Calculated properties

Task: estimate the r²SCAN+rVV10 result for melt-quenched amorphous Al0.93Si0.07O1.535 (remark: a learned potential made the glass).
Answer: vibrational entropy (300 K) 1.54 k_B per atom and zero-point vibrational energy 92.6 meV atom⁻¹